Computed values

According to hybrid DFT (HSE06), La2WO6 [P21/c, No. 14] has a theoretical bandgap of 4.60 eV.